First-principles data

| Crystal | Symmetry | Method | Calculated minimum direct energy gap [eV] |
|---|---|---|---|
| YAgTe2 | P3m1 | r2SCANh | 2.409 |